1. 1L SnSe2 contacted by TaN (110): r²SCAN+rVV10 (remark: the sheet didn't stay whole) unrelaxed work of separation 5.97 J/m², spacing 2.21 Å, work function of the contact 4.42 eV, change of vacuum level on adding the sheet 0.718 eV
2. 1L GaTe contacted by TiC (100): r²SCAN+rVV10 unrelaxed work of separation 0.353 J/m², spacing 3.40 Å, work function of the contact 4.68 eV, change of vacuum level on adding the sheet -0.239 eV
3. 1L GaS contacted by Pd (111): r²SCAN+rVV10 unrelaxed work of separation 1.140 J/m², spacing 2.22 Å, work function of the contact 5.358 eV, change of vacuum level on adding the sheet -0.677 eV
4. 1L GaTe contacted by TaSe2: r²SCAN+rVV10 unrelaxed work of separation 0.256 J/m², spacing 3.57 Å, work function of the contact 5.62 eV, change of vacuum level on adding the sheet -0.463 eV
5. 1L MoSe2 contacted by Sn (101): r²SCAN+rVV10 unrelaxed work of separation 0.389 J/m², spacing 3.088 Å, work function of the contact 4.361 eV, change of vacuum level on adding the sheet 0.237 eV
6. 1L InSe contacted by Sb (01-12): r²SCAN+rVV10 unrelaxed work of separation 0.283 J/m², spacing 3.41 Å, work function of the contact 4.24 eV, change of vacuum level on adding the sheet 0.140 eV
7. 1L MoSSe (S side down) contacted by Sb (01-12): r²SCAN+rVV10 unrelaxed work of separation 0.365 J/m², spacing 3.45 Å, work function of the contact 4.33 eV
8. 1L ZrS2 contacted by Re (0001): r²SCAN+rVV10 unrelaxed work of separation 1.684 J/m², spacing 2.163 Å, work function of the contact 4.985 eV